Simulation summary

r²SCAN run on SrNbO2N (P4mm) finished: density of states effective mass for electrons = 1.2 mₑ, effective conduction band density of states (300 K) = 3.2e+19 cm^-3, energy separation to the next conduction band = 2.47 eV, hole mass = 0.67 mₑ, hole DOS mass mdh = 6.0 mₑ, effective density of states in the valence band at 300 K = 3.7e+20 cm^-3
r²SCAN run on W3Co2Al (P4/mmm) (remark: the magnetic order is undecided) finished: net spin moment = 0.31 μ_B/atom
r²SCAN run on ordered Mg2.5Zn0.5In4 (I-4) finished: EFG Vzz (Zn) = 2.40 ×10²¹ V/m², zinc electric field gradient (EFG) asymmetry parameter = 0.00, abs(CQ) for Zn = 7.09 MHz, highest ν_NQR(Zn) = 2.13 MHz
r²SCAN run on Sc4Au2ZnGa (R-3m) finished: N(EF) with SOC = 0.62 per eV per atom